{"compound": "cubic TmRuGa3", "space_group": "Pm-3m, No. 221", "method": "r2SCAN meta-GGA", "conventional cell volume (Z = 3) [Å³]": 253.9}
{"compound": "trigonal Ni2In3", "space_group": "P-3m1, No. 164", "method": "MACE-MPA-0 (machine-learned potential)", "cell volume V [Å³]": 91.34, "number of formula units Z": 1}
{"compound": "tetragonal Cs6O2BrI", "space_group": "P4/mmm, No. 123", "method": "DFT (PBE)", "cell volume [Å³]": 417.0, "number of formula units Z": 1}
{"compound": "monoclinic LiFe4HfN5", "space_group": "Cm, No. 8", "method": "r2SCAN meta-GGA", "unit cell volume (Z = 2) [Å³]": 246.6}
{"compound": "NbMo2N3", "space_group": "P6322", "method": "DFT (PBEsol)", "cell volume V (12 atoms) [Å³]": 120.6}
{"compound": "perovskite magnesium metagermanate", "method": "SCAN+rVV10", "conventional cell volume (Z = 4) [Å³]": 182.1}
{"compound": "cubic La2CuGe", "space_group": "Fm-3m, No. 225", "method": "DFT-LDA", "unit-cell volume (16 atoms) [Å³]": 377.7, "volume per atom [Å³]": 23.60}
{"compound": "wurtzite AlAs", "space_group": "P63mc", "method": "PBEsol+D3(BJ)", "conventional cell volume (Z = 2) [Å³]": 90.78}
{"compound": "orthorhombic Na2Bi2Se3S", "space_group": "Imm2, No. 44", "method": "DFT-LDA", "unit cell volume [Å³]": 389.8, "number of formula units Z": 2, "volume per atom [Å³]": 24.36}
{"compound": "tetragonal Sc4Li3Zn", "space_group": "P4/mmm, No. 123", "method": "r2SCAN meta-GGA", "unit cell volume (Z = 1) [Å³]": 164.7}
{"compound": "trigonal europium digermanide (EuGe2)", "space_group": "P-3m1, No. 164", "method": "PET-OMat-S (machine-learned potential)", "unit cell volume [Å³]": 72.25, "number of formula units Z": 1, "volume per atom [Å³]": 24.08}
{"compound": "monoclinic CaMgCl4", "space_group": "C2/m, No. 12", "method": "PBE+D3(BJ)", "unit-cell volume (Z = 2) [Å³]": 298.2}
{"compound": "HfTaO4", "space_group": "P-421m", "method": "mBEEF", "unit-cell volume [Å³]": 144.2, "number of formula units Z": 2, "volume per atom [Å³]": 12.02}
{"compound": "Ti2SiN", "space_group": "P63/mmc", "method": "r2SCAN meta-GGA", "cell volume V [Å³]": 97.80, "number of atoms in the cell": 8}
{"compound": "triclinic Si3GeTe4I4", "space_group": "P1, No. 1", "method": "rVV10", "unit cell volume [Å³]": 431.2, "number of formula units Z": 1}
{"compound": "rhombohedral CaHf3N4", "space_group": "R-3m, No. 166", "method": "r2SCAN meta-GGA", "cell volume (hexagonal axes, Z = 3) [Å³]": 293.0}
{"compound": "tetragonal Si2GeC", "space_group": "P-4m2, No. 115", "method": "GFN1-xTB (tight binding)", "unit cell volume [Å³]": 65.23, "number of formula units Z": 1}
{"compound": "orthorhombic AlB5As6", "space_group": "Amm2, No. 38", "method": "PBE+D3(BJ)", "unit cell volume (24 atoms) [Å³]": 446.1}
{"compound": "MgCd3Se4", "space_group": "R3m", "method": "vdW-DF-C09", "unit cell volume (hexagonal axes) [Å³]": 673.6, "number of formula units Z": 3, "volume per atom [Å³]": 28.07}
{"compound": "orthorhombic PbHg2ZnTeS3", "space_group": "Pmm2, No. 25", "method": "PET-MAD-S 1.6+D3(BJ) (machine-learned potential)", "unit cell volume (8 atoms) [Å³]": 224.8}
{"compound": "monoclinic Zr5TiSn2", "space_group": "Pm, No. 6", "method": "DFT (PBEsol)", "unit-cell volume [Å³]": 168.3, "number of formula units Z": 1}
{"compound": "monoclinic Er2Ir6B", "space_group": "Cm, No. 8", "method": "DFT (PBE)", "cell volume [Å³]": 585.0, "number of atoms in the cell": 36}
{"compound": "cubic LaIr2", "space_group": "Fd-3m, No. 227", "method": "PET-OMAD-S (machine-learned potential)", "conventional cell volume [Å³]": 449.3, "number of atoms in the cell": 24, "volume per atom [Å³]": 18.72}
{"compound": "cubic CaHfFe4", "space_group": "F-43m, No. 216", "method": "DFT (PBEsol)", "unit cell volume [Å³]": 340.7, "number of formula units Z": 4}
{"compound": "monoclinic CdHgZn2Te4", "space_group": "Cm, No. 8", "method": "PET-MAD-S 1.6 (machine-learned potential)", "unit-cell volume [Å³]": 508.9, "number of formula units Z": 2}
{"compound": "hexagonal manganese(II) selenide (MnSe)", "space_group": "P6_3/mmc, No. 194", "method": "LAK", "unit cell volume (4 atoms) [Å³]": 82.93}
{"compound": "monoclinic NaSbOCl4", "space_group": "C2/m, No. 12", "method": "HSE06+D3(BJ)", "volume of the unit cell [Å³]": 305.7, "number of formula units Z": 2}
{"compound": "MoMn2O6", "space_group": "P-31m", "method": "r²SCAN+rVV10", "unit cell volume (Z = 1) [Å³]": 88.05}
{"compound": "orthorhombic ScPd5Ge2", "space_group": "Immm, No. 71", "method": "DFT (PBEsol)", "cell volume V [Å³]": 257.2, "number of formula units Z": 2}
{"compound": "cubic KTO (KTaO3)", "space_group": "Pm-3m, No. 221", "method": "LAK", "volume of the conventional unit cell (5 atoms) [Å³]": 64.66}
{"compound": "rhombohedral Zr3InC2Sb", "space_group": "R3m, No. 160", "method": "r2SCAN meta-GGA", "cell volume V (hexagonal axes, Z = 3) [Å³]": 374.0}
{"compound": "orthorhombic BeThN2", "space_group": "Cmc2_1, No. 36", "method": "r²SCAN+rVV10", "unit cell volume (16 atoms) [Å³]": 224.2, "volume per atom [Å³]": 14.01}